Calculated properties

At the r2SCAN meta-GGA level, RuLaSr₂O₆ [C2/m, monoclinic] shows an absolute value of the nuclear quadrupole coupling constant of lanthanum of 46.4 MHz, a highest nuclear quadrupole resonance frequency of lanthanum of 9.94 MHz, a principal EFG component Vzz at the Ru site of -0.57 ×10²¹ V/m², a Ru quadrupolar asymmetry parameter ηQ of 0.71, an absolute value of the nuclear quadrupole coupling constant of ruthenium of 6.34 MHz and a highest nuclear quadrupole resonance frequency of ruthenium of 1.76 MHz.

At the HSE06 hybrid DFT level, the point defect Hg_Ag in CdAg₂Ca₅ [Fmmm, orthorhombic] (1 in 8) shows a substitutional energy of -0.56 eV.

According to r2SCAN with HSE06 band edges, the point defect Li_Be in BeCd₄S₅ [I4̄, tetragonal] (in the growth that favours it most) has a formation energy with the Fermi level at midgap of 0.39 eV.

According to r2SCAN+rVV10, HfSiTe [P4/nmm] has a principal EFG component Vzz at the Hf site of 3.96 ×10²¹ V/m², a Hf quadrupolar asymmetry parameter ηQ of 0.00, an absolute value of the nuclear quadrupole coupling constant of hafnium of 323 MHz, a highest nuclear quadrupole resonance frequency of hafnium of 69.2 MHz, a principal EFG component Vzz at the Si site of -6.07 ×10²¹ V/m² and a Si quadrupolar asymmetry parameter ηQ of 0.00.

At the r2SCAN meta-GGA level, Au₆AgV [P4/mmm, tetragonal] shows a N(EF) of 0.64 per eV per atom.

According to r2SCAN meta-GGA, Ni₅SrSi₃ [Cmcm, orthorhombic] has an interband part of Im ε(ω) at a photon energy of 0.5 eV of 67, an interband part of Im ε(ω) at a photon energy of 0.75 eV of 44, an interband part of Im ε(ω) at a photon energy of 1 eV of 33, an interband part of Im ε(ω) at a photon energy of 1.25 eV of 35, an interband part of Im ε(ω) at a photon energy of 1.5 eV of 25 and an interband part of Im ε(ω) at a photon energy of 2 eV of 18.

At the r2SCAN+rVV10 level, In₂SbSe₅ [Cmmm, orthorhombic] shows a formation energy from the elements of -0.40 eV/atom.

At the r2SCAN meta-GGA level, InBa₃Ge [Fmmm, orthorhombic] shows a net magnetization of 0.05 μB per atom.

According to r2SCAN meta-GGA, CuNiHfSc [F4̄3m, cubic] has a Sc 3d PDOS per atom integrated over occupied states of 1.9, a band center ε_3d − EF of occupied Sc states of -2.34 eV, a Hf 5d PDOS per atom integrated over occupied states of 3.2, a band center ε_5d − EF of occupied Hf states of -2.43 eV, a Ni 3d PDOS per atom integrated over occupied states of 8.8 and a band center ε_3d − EF of occupied Ni states of -2.24 eV.

At the r2SCAN meta-GGA level, RaSr(O2)2 [C2/m] shows an effective electron mass at 21° to the [101̄] direction of 0.40 m_e, an effective electron mass at 21° to the ab-plane normal of 0.72 m_e and a b-axis electron effective mass of 17 m_e.

According to r2SCAN+rVV10 with HSE06 band edges, Pd (100) on a CaS (100) substrate (remark: this method failed a lab check: a barrier's change between two metals on one substrate) has an n-type Schottky barrier height of 1.32 eV and a p-type Schottky barrier height of 2.07 eV.

According to r2SCAN meta-GGA, HgB₄O₇ [Pmn2₁, orthorhombic] has a theoretical band gap of the nonpolar reference structure of 1.68 eV.

At the r2SCAN meta-GGA level, PtRu₂Zr₃ [P4/mmm, tetragonal] shows a free-carrier plasma frequency of 4.86 eV, a Fermi velocity vF (rms) of 4.98 ×10⁵ m/s, a ρλ of 11.1 ×10⁻¹⁶ Ω m², a smallest intraband plasma frequency of 4.52 eV, a largest principal value of ωp of 5.47 eV and a ρλ product along the best axis of 8.69 ×10⁻¹⁶ Ω m².

According to r2SCAN+U, FeSrSbO₅ [Pbam, orthorhombic] has a theoretical minimum direct band gap of 2.16 eV.

At the r2SCAN meta-GGA level, Co3Pd [I4/mmm] shows a Co 3d PDOS per atom integrated over occupied states of 7.7, a band center ε_3d − EF of occupied Co states of -2.84 eV, a Pd 4d PDOS per atom integrated over occupied states of 9.3 and a band center ε_4d − EF of occupied Pd states of -3.86 eV.

At the r2SCAN with HSE06 band edges level, a film of PdSn₃ on AlP (001) (remark: this method failed its lab check) shows an n-type Schottky barrier height of 0.58 eV and a p-type Schottky barrier height of 1.67 eV.

According to r2SCAN+rVV10, ordered MnSe₁.₅S₀.₅ [Pm, monoclinic] has a partial DOS of Mn 3d states at EF per eV and Mn atom of 0.18, a partial DOS of Se 4p states at EF per eV and Se atom of 0.26 and a partial DOS of S 3p states at EF per eV and S atom of 0.23.

According to r2SCAN meta-GGA, Sn₂AgPtSr₂ [Pmc2₁, orthorhombic] has a C44 of 21.4 GPa, a C55 of 26.2 GPa and a C66 of 36.7 GPa.

According to r2SCAN+rVV10, Ca3P2 [C2/m] (at 300 K) has a median mean free path Λ of thermal energy carriers of 30 nm, a median vg (heat carriers) of 3.4 km/s and a τ_median of heat-conducting phonons of 7.9 ps.

At the PBEsol + SOC level, Au₄Lu [I4/m, tetragonal] shows a maximum phonon energy of 18 meV.

At the r2SCAN+rVV10 level, NH₂₀AlB₄ [Fddd, orthorhombic] shows an average Bader volume per N atom of 16.2 Å3, an average Bader volume per H atom of 9.0 Å3, an average Bader volume per Al atom of 4.0 Å3 and an average Bader volume per B atom of 3.7 Å3.

According to r2SCAN meta-GGA, OsNpNaO₆ [P3̄1c, trigonal] has a splitting between the top valence band and the next same-spin band of 0.00 eV.

At the r2SCAN meta-GGA level, Ga₃In₂Mg₄ [C2/m, monoclinic] shows an unscreened Drude plasma energy of 7.67 eV, a smallest principal value of unscreened ħω_p of 7.34 eV, a lowest volume plasmon energy Ep of 12.37 eV, a plasmonic FOM (−Re ε/Im ε) at 633 nm of 1.5, an αs (opaque sample) of 15 % and a luminous transmittance T_lum for a 10 nm thin film of 13 %.

At the r2SCAN+rVV10 shifted to the HSE06 gap level, ScPSe₂S₂ [P1̄, triclinic] shows a refractive index at 589 nm at 33° to the c axis of 2.60, a 589 nm refractive index along an indicatrix axis inclined at 31° to b of 2.76 and a refractive index n at 4° from [100] (λ = 589 nm) of 2.96.